Computed values

CaGa4LaRh2 (space group Amm2)
functional: DFT-r2SCAN
intensity reflection coefficient at 450 nm: 47 %
intensity reflection coefficient at 550 nm: 49 %
intensity reflection coefficient at 633 nm: 53 %
intensity reflection coefficient at 650 nm: 55 %

FeO9P3 (space group P-1)
functional: r2SCAN+U
average atomic basin volume of iron from Bader analysis: 7.7 Å^3
average atomic basin volume of phosphorus from Bader analysis: 2.8 Å^3
average atomic basin volume of oxygen from Bader analysis: 15.6 Å^3

Ag5Al2 (space group P-1)
functional: DFT-r2SCAN
plasma energy ħω_p: 7.44 eV
root-mean-square Fermi velocity: 11.8 ×10⁵ m/s
ρλ: 10.9 ×10⁻¹⁶ Ω m²
lowest plasma frequency ω_p: 7.27 eV
ω_p,max: 7.71 eV
product of bulk resistivity and mean free path (ρ_0λ) along the optimal axis: 10.2 ×10⁻¹⁶ Ω m²

anti-Ruddlesden-Popper Ba4OSb2(0 0 1) surface (space group I4/mmm), outermost layer Ba, subsurface Sb, from the bulk band edges
functional: DFT-HSE06
E_vac − E_VBM: 3.7 eV

C3Hf2Nb2(0 0 1) surface (space group C2/m), 5.3 Å slab
functional: PET-OMat-S (machine-learned potential)
surface energy σ: 2.0 J/m2

KNaO (space group P4/nmm), temperature: 300 K
functional: DFT-r2SCAN
cubic anharmonic force as a percentage of the harmonic force at classical thermal displacements: 22
% of heat-carrying phonon scattering from 4ph processes: 28
coherences' conductivity κ_C as a percentage of total lattice thermal conductivity: 15

Ho2K3Se6Tm (space group C2/m)
functional: r2SCAN+rVV10
m_e* along a: 0.45 m₀
conduction-band effective mass along b: 0.45 m₀
conduction-band effective mass normal to the (001) plane: 0.71 m₀

Sc2ZrFe (space group Imm2)
functional: DFT-r2SCAN
formation energy: 0.0 eV/atom